{"compound": "ZrH₂S", "space_group": "Pmmn", "method": "r²SCAN", "convex hull distance ΔE_hull [meV atom⁻¹]": 86, "atomisation energy per atom [eV per atom]": 4.27, "N(E_F) [per eV per atom]": 0.008, "Sommerfeld parameter γ from the bare DOS at E_F [mJ/(mol K²)]": 0.076, "density [g/cm3]": 4.71}
{"compound": "Ta₄Mo₂Ga₃C₃", "space_group": "C2/c", "method": "r²SCAN", "convex hull distance ΔE_hull [meV atom⁻¹]": 70, "atomisation energy per atom [eV per atom]": 6.64, "N(E_F) [per eV per atom]": 0.41, "Sommerfeld parameter γ from the bare DOS at E_F [mJ/(mol K²)]": 11.5, "density [g/cm3]": 11.57, "formation energy with SOC [eV per atom]": -0.430}
{"compound": "Pd6PtAu2", "space_group": "C2/m", "method": "r²SCAN", "convex hull distance ΔE_hull [meV atom⁻¹]": 16, "atomisation energy per atom [eV per atom]": 4.17, "N(E_F) [per eV per atom]": 1.11, "Sommerfeld parameter γ from the bare DOS at E_F [mJ/(mol K²)]": 23.49, "density [g/cm3]": 14.58, "formation energy with SOC [eV per atom]": -0.055}
{"compound": "Sr₂PtAg₃", "space_group": "Cm", "method": "r²SCAN", "convex hull distance ΔE_hull [meV atom⁻¹]": 37, "atomisation energy per atom [eV per atom]": 3.40, "N(E_F) [per eV per atom]": 0.32, "Sommerfeld parameter γ from the bare DOS at E_F [mJ/(mol K²)]": 4.50, "density [g/cm3]": 7.90, "formation energy with SOC [eV per atom]": -0.406}
{"compound": "LiRhIn₂", "space_group": "Fm3̄m", "method": "PET-OMAD-S (machine-learned potential)", "lowest zone-centre optic mode frequency (negative when imaginary) [cm-1]": 139.0, "average linear thermal expansion coefficient at 300 K [10⁻⁶/K]": 15.07, "overall Grueneisen parameter (T = 300 K)": 1.899, "isobaric heat capacity at 300 K [J/(mol K)]": 95.28, "entropy at 298.15 K [J/(mol K)]": 140.16}
{"compound": "Pt3AgO", "space_group": "Pm", "method": "PET-OMat, harmonic, at constant volume, on a structure that the potential relaxed and DFT didn't", "harmonic heat capacity at 298 K by a learned potential [J/(mol K)]": 112.5}
{"compound": "amorphous Si₀.₄₅N₀.₁₅H₀.₄ (density 2.065 g/cm³)", "method": "r2SCAN+rVV10", "remark": "a learned potential made the glass", "lattice vibrational entropy at 300 K [k_B per atom]": 1.44, "energy of zero-point motion [meV atom⁻¹]": 139}
{"compound": "RuAu₃", "space_group": "Pm3̄m", "method": "PBEsol+DMFT", "Sommerfeld constant [mJ/(mol K²)]": 18.824}
{"compound": "RaYbAgS₃", "space_group": "C2/m", "method": "r²SCAN", "convex hull distance ΔE_hull [meV atom⁻¹]": 5, "atomisation energy per atom [eV per atom]": 4.22, "N(E_F) [per eV per atom]": 0.80, "Sommerfeld parameter γ from the bare DOS at E_F [mJ/(mol K²)]": 11.34, "density [g/cm3]": 6.61, "formation energy with SOC [eV per atom]": -1.697}
{"compound": "Al₂Ga₃N₅", "space_group": "Imm2", "method": "PBEsol", "lowest zone-centre optic mode frequency (negative when imaginary) [cm-1]": 127.4, "average linear thermal expansion coefficient at 300 K [10⁻⁶/K]": 3.394, "overall Grueneisen parameter (T = 300 K)": 0.780, "isobaric heat capacity at 300 K [J/(mol K)]": 168.2, "entropy at 298.15 K [J/(mol K)]": 142.5}
{"compound": "Y₄Al₂O₉", "space_group": "P2₁/c", "method": "r2SCAN, harmonic, at constant volume", "harmonic heat capacity at 298 K by r2SCAN [J/(mol K)]": 280}
{"compound": "SrMgInSn₂", "space_group": "I4̄m2", "method": "r²SCAN", "convex hull distance ΔE_hull [meV atom⁻¹]": 41, "atomisation energy per atom [eV per atom]": 2.90, "N(E_F) [per eV per atom]": 0.32, "Sommerfeld parameter γ from the bare DOS at E_F [mJ/(mol K²)]": 3.75, "density [g/cm3]": 5.32, "formation energy with SOC [eV per atom]": -0.419}
{"compound": "Y₃RhGa₃Sn₂", "space_group": "P6̄2m", "method": "r²SCAN", "convex hull distance ΔE_hull [meV atom⁻¹]": 44, "atomisation energy per atom [eV per atom]": 4.43, "N(E_F) [per eV per atom]": 0.33, "Sommerfeld parameter γ from the bare DOS at E_F [mJ/(mol K²)]": 7.11, "density [g/cm3]": 6.91, "formation energy with SOC [eV per atom]": -0.783}
{"compound": "V₃FePt₆", "space_group": "P2₁/m", "method": "r²SCAN", "convex hull distance ΔE_hull [meV atom⁻¹]": 55, "atomisation energy per atom [eV per atom]": 5.81, "N(E_F) [per eV per atom]": 0.68, "Sommerfeld parameter γ from the bare DOS at E_F [mJ/(mol K²)]": 16.0, "density [g/cm3]": 15.9, "formation energy with SOC [eV per atom]": -0.522}
{"compound": "YNi9Si3", "space_group": "C2/m", "method": "r²SCAN", "convex hull distance ΔE_hull [meV atom⁻¹]": 62, "atomisation energy per atom [eV per atom]": 5.08, "N(E_F) [per eV per atom]": 0.64, "Sommerfeld parameter γ from the bare DOS at E_F [mJ/(mol K²)]": 19.6, "density [g/cm3]": 7.61}
{"compound": "K₂Sb₄O₁₁", "space_group": "C2/m", "method": "r²SCAN", "vib. entropy (50 K) [J/(mol K)]": 42, "vib. entropy (100 K) [J/(mol K)]": 114, "vib. entropy (200 K) [J/(mol K)]": 250, "vib. entropy (298 K) [J/(mol K)]": 366, "vib. entropy (600 K) [J/(mol K)]": 615, "vib. entropy (1000 K) [J/(mol K)]": 821}
{"compound": "Bi₇Cu₄S₁₂", "space_group": "C2/m", "method": "r²SCAN", "convex hull distance ΔE_hull [meV atom⁻¹]": 40, "atomisation energy per atom [eV per atom]": 3.25, "N(E_F) [per eV per atom]": 0.13, "Sommerfeld parameter γ from the bare DOS at E_F [mJ/(mol K²)]": 7.4, "density [g/cm3]": 6.51, "formation energy with SOC [eV per atom]": -0.267}
{"compound": "Cr₆RuIr₅", "space_group": "Immm", "method": "r²SCAN", "convex hull distance ΔE_hull [meV atom⁻¹]": 40, "atomisation energy per atom [eV per atom]": 5.40, "N(E_F) [per eV per atom]": 1.29, "Sommerfeld parameter γ from the bare DOS at E_F [mJ/(mol K²)]": 36.5, "density [g/cm3]": 14, "formation energy with SOC [eV per atom]": -0.170}
{"compound": "Nb₆GaSn", "space_group": "Amm2", "method": "r²SCAN", "convex hull distance ΔE_hull [meV atom⁻¹]": 43, "atomisation energy per atom [eV per atom]": 5.80, "N(E_F) [per eV per atom]": 0.56, "Sommerfeld parameter γ from the bare DOS at E_F [mJ/(mol K²)]": 10.48, "density [g/cm3]": 8.60, "formation energy with SOC [eV per atom]": -0.212}
{"compound": "La5Ru3Ga2", "space_group": "I213", "method": "r²SCAN", "convex hull distance ΔE_hull [meV atom⁻¹]": 0.0, "atomisation energy per atom [eV per atom]": 4.95, "N(E_F) [per eV per atom]": 0.69, "Sommerfeld parameter γ from the bare DOS at E_F [mJ/(mol K²)]": 16.2, "density [g/cm3]": 7.78}
{"compound": "C3H4LiN7O", "space_group": "P-1", "method": "r2SCAN+rVV10", "vib. entropy (50 K) [J/(mol K)]": 16, "vib. entropy (100 K) [J/(mol K)]": 51, "vib. entropy (200 K) [J/(mol K)]": 117, "vib. entropy (298 K) [J/(mol K)]": 174, "vib. entropy (600 K) [J/(mol K)]": 326, "vib. entropy (1000 K) [J/(mol K)]": 480}
{"compound": "Sr2Fe4GeP3", "space_group": "Amm2", "system": "+1.5% shear strain between [100] and [010]", "method": "PBEsol+DMFT", "Sommerfeld constant [mJ/(mol K²)]": 17.58}
{"compound": "Ni2HfTe3", "space_group": "P21/m", "method": "r2SCAN+rVV10", "convex hull distance ΔE_hull [meV atom⁻¹]": 60, "atomisation energy per atom [eV per atom]": 4.55, "N(E_F) [per eV per atom]": 0.64, "Sommerfeld parameter γ from the bare DOS at E_F [mJ/(mol K²)]": 9.06, "density [g/cm3]": 7.90, "formation energy with SOC [eV per atom]": -0.545}
{"compound": "Ca₄In₃Si", "space_group": "Pmm2", "method": "r²SCAN", "convex hull distance ΔE_hull [meV atom⁻¹]": 57, "atomisation energy per atom [eV per atom]": 3.06, "N(E_F) [per eV per atom]": 0.49, "Sommerfeld parameter γ from the bare DOS at E_F [mJ/(mol K²)]": 9.20, "density [g/cm3]": 3.80}
{"compound": "TaRhB3", "space_group": "Cmcm", "method": "r²SCAN", "convex hull distance ΔE_hull [meV atom⁻¹]": 19, "atomisation energy per atom [eV per atom]": 7.00, "N(E_F) [per eV per atom]": 0.20, "Sommerfeld parameter γ from the bare DOS at E_F [mJ/(mol K²)]": 2.40, "density [g/cm3]": 11.22, "formation energy with SOC [eV per atom]": -0.599}
{"compound": "CuScSeS", "space_group": "C2/m", "method": "r²SCAN", "heat capacity C_v at 50 K [J/(mol K)]": 26.0, "heat capacity C_v at 100 K [J/(mol K)]": 59.2, "heat capacity C_v at 200 K [J/(mol K)]": 85.2, "heat capacity C_v at 298 K [J/(mol K)]": 92.8, "heat capacity C_v at 600 K [J/(mol K)]": 98.0, "heat capacity C_v at 1000 K [J/(mol K)]": 99.2}
{"compound": "amorphous C₂₀N₆Si₇₄ (density 2.515 g/cm³)", "method": "r2SCAN+rVV10", "remark": "a learned potential made the glass", "lattice vibrational entropy at 300 K [k_B per atom]": 1.89, "energy of zero-point motion [meV atom⁻¹]": 78.6}
{"compound": "Hf₉W₄As", "space_group": "P6₃/mmc", "method": "r²SCAN", "convex hull distance ΔE_hull [meV atom⁻¹]": 0.0, "atomisation energy per atom [eV per atom]": 6.85, "N(E_F) [per eV per atom]": 0.55, "Sommerfeld parameter γ from the bare DOS at E_F [mJ/(mol K²)]": 18.2, "density [g/cm3]": 14.17, "formation energy with SOC [eV per atom]": -0.277}
{"compound": "TaMoRh₈", "space_group": "Cmmm", "method": "PBEsol+DMFT", "Sommerfeld constant [mJ/(mol K²)]": 28.60}
{"compound": "Sc₃Co₂Pd", "space_group": "P4/mmm", "method": "r²SCAN", "convex hull distance ΔE_hull [meV atom⁻¹]": 0.0, "atomisation energy per atom [eV per atom]": 4.80, "N(E_F) [per eV per atom]": 0.35, "Sommerfeld parameter γ from the bare DOS at E_F [mJ/(mol K²)]": 4.98, "density [g/cm3]": 6.09}
{"compound": "WPd₆In", "space_group": "P4/mmm", "method": "r²SCAN", "convex hull distance ΔE_hull [meV atom⁻¹]": 50, "atomisation energy per atom [eV per atom]": 4.62, "N(E_F) [per eV per atom]": 0.55, "Sommerfeld parameter γ from the bare DOS at E_F [mJ/(mol K²)]": 10.40, "density [g/cm3]": 12.63, "formation energy with SOC [eV per atom]": -0.245}
{"compound": "Co₃GeAl₂", "space_group": "P4/mmm", "method": "PBEsol+DMFT", "Sommerfeld constant [mJ/(mol K²)]": 21.150}